{"formula": "MnGa2Cl8", "sg": "Pc", "xc": "r2SCAN+U+rVV10", "calculated E_g of the non-polar reference phase [eV]": 3.01}
{"formula": "ZrW2C2", "sg": "Immm", "xc": "HSE06", "calculated bandgap [eV]": 0.00}
{"formula": "ZrTiNi2H6", "sg": "Amm2", "case": "u: 4.5, double counting: fixed, kelvin: 600", "xc": "PBEsol+DMFT at 600 K with U = 4.5 eV and a fixed double counting", "relative DMFT spectral weight of the magnetic ions at the poorer gap edge (taken as 0 for no gap or a gap set by a wide band) [%]": 0.00}
{"formula": "Zr3NiPt2ZnAl2", "sg": "Amm2", "xc": "r2SCAN", "unscreened Drude ħω_p [eV]": 3.38, "smallest principal Drude plasma energy ħω_p [eV]": 1.32, "position of the lowest plasmon resonance [eV]": 15.61, "opaque-surface solar absorptance α_sol [%]": 43, "visible light transmittance of a 10 nm film [%]": 19, "hyperbolic spectral bandwidth Δ(ħω) [eV]": 0.39}
{"formula": "Ca2IrO4", "sg": "Cmmm", "xc": "PBEsol", "ΔH_f [eV per atom]": -2.12}
{"formula": "Ag2HgGeTe4", "sg": "I-4", "xc": "r2SCAN+rVV10", "mean Ag on-site force constant [N/m]": 53, "mean Hg on-site force constant [N/m]": 64, "mean Ge on-site force constant [N/m]": 148, "mean Te on-site force constant [N/m]": 109}
{"formula": "Zr6Ti12O", "sg": "R-3m", "xc": "r2SCAN", "plasma energy [eV]": 2.47, "Fermi-surface rms average of v_F [×10⁵ m/s]": 2.25, "ρ·λ [×10⁻¹⁶ Ω m²]": 19.2, "lowest plasma frequency ω_p [eV]": 2.32, "maximum Drude plasma frequency [eV]": 2.74, "ρλ along the most favorable axis [×10⁻¹⁶ Ω m²]": 15.0}
{"formula": "SmRh6Ge4", "sg": "P-6m2", "xc": "r2SCAN", "real part of the relative permittivity at 633 nm": 1.2, "imaginary part of the dielectric function at 633 nm": 22}